DFT-r2SCAN predicts that Ta2W3 (space group I4/mmm) has a net magnetic moment of 0.00 μB per formula unit.

HSEsol gives CrTiCN (space group P4mm) (remark: another spin order may be lower) a net magnetic moment of 2.48 μB per formula unit.

r2SCAN+rVV10 gives RbBa2BiO (space group P4/mmm) a net magnetic moment of 0.00 μB per formula unit.

r2SCAN+rVV10 gives MgCdZn2Te4 (space group I-4) a net magnetic moment of 0.00 μB per formula unit.

DFT-r2SCAN gives DyCu2Ge2 (space group I4/mmm) (remark: 4f moments left out) a net magnetic moment of 0.00 μB per formula unit.

DFT-r2SCAN predicts that ScWCu2C (space group I4/mmm) has a net magnetic moment of 0.00 μB per formula unit.

DFT-r2SCAN gives UNiGe (space group Pnma) a net magnetic moment of 0.00 μB per formula unit.

DFT-PBE gives V7Ga (space group Im-3m) a net magnetic moment of 0.00 μB per formula unit.